Simulation summary

Formula, Symmetry, Case, Functional, Remark, Formation energy with the Fermi level at midgap [eV]
AgAlSeTe, #24, "F_Te defect, at the chemical potential limit most favorable to the defect", r2SCAN+rVV10 with HSE06 band edges, -, 2.21
N3ScW, #11, "Va_N defect, Wyckoff position 2e at (0.78, 0.25, 0.76), chemical potentials fixed by the host's decomposition products", r2SCAN with HSE06 band edges, further charges may be stable, 1.38